Calculated properties

When CrWPt2 (C2/m) is calculated with HSE06 hybrid DFT (remark: doubtful), the unit cell volume is 120.3 Å³, the number of atoms in the cell is 8 and the volume per atom is 15.04 Å³.

When Cu$_{6}$Si (Cmcm) is calculated with r2SCAN meta-GGA, the unit cell volume is 967.7 Å³, the number of atoms in the cell is 84 and the volume per atom is 11.52 Å³.

When CuSnO3 (R-3) is calculated with r2SCAN meta-GGA, the unit cell volume (hexagonal axes) is 338.1 Å³ and the number of atoms in the cell is 30.

When HfZrVS$_{6}$ (P3m1) is calculated with PBE+D3(BJ), the unit cell volume (9 atoms) is 179.1 Å³.

When SnGeSTe (Pm) is calculated with optB86b-vdW, the unit cell volume is 111.7 Å³ and the number of atoms in the cell is 4.

We ran DFT (PBE) on Ti8BiO7 (Cmmm) and found that its unit cell volume (Z = 2) is 402.6 Å³.

We ran r2SCAN meta-GGA on Ba$_{2}$CdAs$_{2}$ (Cmc2$_{1}$) and found that its unit cell volume is 657.6 Å³, its number of atoms in the cell is 20 and its volume per atom is 32.88 Å³.

When Hf$_{4}$Zr$_{2}$N (C2/m) is calculated with r2SCAN meta-GGA, the unit cell volume (Z = 2) is 280.1 Å³ and the volume per atom is 20.01 Å³.

When TiHfCAs (P4/mmm) is calculated with DFT (PBEsol), the unit cell volume is 59.96 Å³ and the number of formula units Z is 1.

When Ta$_{2}$NbW$_{5}$ (Cmmm) is calculated with r2SCAN meta-GGA, the unit cell volume is 529.1 Å³ and the number of formula units Z is 4.

We ran r2SCAN meta-GGA on PbVSbO$_{6}$ (P312) and found that its unit cell volume is 123.1 Å³ and its number of atoms in the cell is 9.

When Ca$_{3}$HgFe$_{12}$Ti$_{16}$O$_{48}$ (R3) is calculated with r2SCAN+U, the unit cell volume (hexagonal axes) is 2513 Å³ and the number of formula units Z is 3.